Simulation summary

When monoclinic Fe6Ga2Al in C2/m is calculated with r²SCAN, the shear modulus is 65 GPa and the elastic modulus is 170 GPa. When free carriers (electrons) in triclinic ZnAl2SeS3 in P1 is calculated with r2SCAN + SOC, the absolute Seebeck coefficient S(T = 300 K) at doping level N = 1e+18 cm⁻³ is -389 μV K⁻¹, the absolute Seebeck coefficient S(T = 300 K) at doping level N = 1e+19 cm⁻³ is -203 μV K⁻¹, the absolute Seebeck coefficient S(T = 300 K) at doping level N = 1e+20 cm⁻³ is -94 μV K⁻¹ and the absolute Seebeck coefficient S(T = 300 K) at doping level N = 1e+21 cm⁻³ is -35 μV K⁻¹. We ran r²SCAN on rhombohedral NiAu6Zn12 in R-3m and found that its free-carrier plasma frequency is 4.89 eV, its root-mean-square Fermi velocity is 6.98 ×10⁵ m/s, its ρ·λ is 16.1 ×10⁻¹⁶ Ω m², its min. plasma freq. is 4.45 eV, its max. plasma freq. is 5.68 eV and its resistivity × MFP along the best axis is 14.4 ×10⁻¹⁶ Ω m². We ran Kwant, on bands from HSE06 with spin-orbit coupling on monoclinic BiSb3S6 in P2_1/m (remark: or less, for an indirect gap, without phonons) and found that its J_peak (forward tunnelling) is -6 log₁₀ of A/cm². We ran r²SCAN on cubic ZrNbW4 in F-43m and found that its colour parameter L* is 81, its CIE a* is -1, its yellowness (b*) is 0.00 and its chroma (C*ab) is 1. We ran LDA on orthorhombic WTiIr2O8 in Cmm2 and found that its formation energy is -2.2 eV/atom. We ran r2SCAN+rVV10 on tetragonal Tl3PbCl5 in P4_1 and found that its C11 is 32.7 GPa, its C12 is 25.4 GPa, its C13 is 19.6 GPa, its C33 is 39.1 GPa, its C44 is 9.3 GPa and its C66 is 11.3 GPa. We ran r²SCAN on In3AlSb3As in Cm (-1% uniaxial strain along [100]) and found that its lowest optical phonon frequency at Γ (imaginary shown as negative) is 48.14 cm⁻¹. We ran Boltzmann equation in PET-OMat, on a structure that the potential relaxed and DFT didn't on α-manganese(II) molybdate (temperature: 300) and found that its mean frequency-normalised phonon linewidth at 300 K from MLIP-based Boltzmann transport is 7.43 %, its relative coherence contribution to the lattice thermal conductivity at 300 K (BTE, machine-learned potential) is 34.34 %, its proportion of heat-carrying phonon scattering due to 4-phonon interactions at 300 K (Peierls-Boltzmann equation, machine-learning force field) is 22.6 % and its phonon mean free path at 50% cumulative lattice thermal conductivity at 300 K (BTE, machine-learning potential) is 8.8 nm. We ran r2SCAN+U on hexagonal K2Ni2Si2O7 in P6_3/mcm and found that its ρ_calc is 4.15 g/cm³ and its energy above the convex hull of competing phases is 31 meV atom⁻¹. When Rb3Mn2SnCl9 in P-3m1 is calculated with r2SCAN+U+rVV10, the V/N is 28 Å³/atom. When LaAlO3(10-14) [R-3c] grown on CsH(110) [Fm-3m] is calculated with r2SCAN+rVV10 with HSE06 band edges, the valence band discontinuity ΔEv (positive if higher in the film) is -1.03 eV and the conduction band discontinuity ΔEc (positive if higher in the film) is 0.99 eV. We ran r²SCAN on germanium on the tellurium site in TlSe-type In0.5Ga0.5Te in I4/mcm (1 in 16) and found that its energy of substitution is 2.0 eV. We ran r²SCAN on tetragonal CaPtGeSi2 in I4mm and found that its colour parameter L* is 75, its CIE a* is 4, its yellowness (b*) is -3 and its chroma (C*ab) is 5. We ran GGA-PBEsol on trigonal Eu2O2Se in P-3m1 and found that its lowest optical phonon frequency at Γ (imaginary shown as negative) is 97.50 cm⁻¹. We ran r2SCAN with HSE06 band edges on interstitial O in CuNbO3 in P21/c (remark: further charges may be stable) and found that its (-/0) charge transition level above the VBM is 0.74 eV, its (-/0) charge transition level below the CBM is 1.08 eV, its (2-/-) charge transition level above the VBM is 1.12 eV and its (2-/-) charge transition level below the CBM is 0.69 eV. We ran HSE on rhombohedral Ba2Au3 in R-3m (remark: doubtful: it includes the strain energy of another functional's geometry) and found that its formation energy is -0.7 eV/atom. When tetragonal Pd2Ge in P4/nmm is calculated with GGA-PBEsol, the density of electronic states g(E) within roughly 0.4 eV on either side of the Fermi level is 0.207 states/eV per atom and the highest phonon frequency at q = 0 for the cell used in the calculation is 286.4 cm⁻¹. We ran r²SCAN on cubic TiMoZn4 in F-43m and found that its V/N is 14 Å³/atom. We ran r²SCAN on hexagonal Ca3Mg2Pt3 in P6_3/mcm and found that its computed SOC-corrected band gap is 0.00 eV. We ran mTASK on FeSi2 in Cmce (-3% biaxial strain in the (010) plane) and found that its electron effective mass m* is 3.67 mₑ. We ran r2SCAN shifted to the HSE06 gap on rhombohedral Bi2ZnZrO6 in R3 and found that its photon energy hν at the 1 per micron onset of direct absorption is 4.39 eV, its computed blueshift of the absorption onset from the bandgap is 0.13 eV, its photon energy hν at the 10 per micron onset of direct absorption is 4.47 eV, its direct contribution to the absorption coefficient at 589 nm is 0.00 per μm and its photovoltaic efficiency limit of a 0.5 μm film from direct optical transitions is 0.0 %. When PdAuTe4 in C2/m is calculated with r2SCAN+rVV10, the worst-axis resistivity scaling figure of merit ρ0 × λ is 26.9 ×10⁻¹⁶ Ω m². We ran r2SCAN+rVV10 on monoclinic Fr2CeAg2Te4 in C2/m and found that its band center ε_5s − E_VBM of occupied Te states is -10.67 eV, its number of 5p electrons per tellurium atom in filled states is 4.7 and its band center ε_5p − E_VBM of occupied Te states is -1.98 eV. When monoclinic C8HKN4O2 in P2_1/c is calculated with r2SCAN+rVV10, the mh at 8° to [001] is 3.9 mₑ, the hole effective mass along b is 7.8 mₑ and the hole effective mass at 8° from the a* axis is 14 mₑ. We ran r2SCAN+U on orthorhombic iron(III) titanate in Cmcm (at 600 K) and found that its 50% quantile of the κL-weighted phonon frequency distribution for a 100 nm grain size is 92 cm⁻¹ and its 90% quantile of the κL-weighted phonon frequency distribution for a 100 nm grain size is 315 cm⁻¹. When trigonal Pa3TeBr7 in P3m1 is calculated with r2SCAN+rVV10 shifted to the HSE06 gap, the refractive index extrapolated to infinite wavelength is 3.11, the high-frequency dielectric constant ε∞ is 9.68, the refractive index at 589 nm is 1.74, the long-wavelength birefringence is 1.110, the double refraction for 589 nm light is 0.443 and the photon energy hν at the 1 per micron onset of direct absorption is 0.67 eV. When AgScCr2O8·2H2O in P-1 is calculated with r²SCAN, the electron DOS mass mde is 7.4 mₑ, the effective density of states at the conduction band edge at 300 K is 5.1e+20 cm⁻³, the CB1–CB2 separation is 0.02 eV, the mh* is 12 mₑ, the mh* (DOS) is 6.9 mₑ and the Nv at 300 K is 4.6e+20 cm⁻³. We ran HSE on F-43m GaAs(110) on F-43m CdS(110) and found that its valence band discontinuity ΔEv (positive if higher in the film) is 1.38 eV. When monoclinic CuAlTeS in Cc is calculated with r²SCAN, the Fröhlich polaron constant α of conduction electrons is 0.227, the polaron binding energy for electrons is 9.9 meV, the electron polaron effective mass is 0.22 mₑ, the Fröhlich coupling constant α for holes is 0.387, the hole polaron binding energy is 17 meV and the polaronic hole mass is 0.53 mₑ. We ran HSE06 + SOC on holes in Pb2ZrTiO6 in Cm and found that its maximum power factor divided by relaxation time at 300 K is 11 ×10¹⁰ W/(m K² s), its maximum power factor divided by relaxation time at 600 K is 33 ×10¹⁰ W/(m K² s) and its maximum power factor divided by relaxation time at 900 K is 54 ×10¹⁰ W/(m K² s). We ran WC on orthorhombic ZrPdZn2 in Imm2 and found that its density of electronic states g(E) within roughly 0.4 eV on either side of the Fermi level is 0.425 states/eV per atom.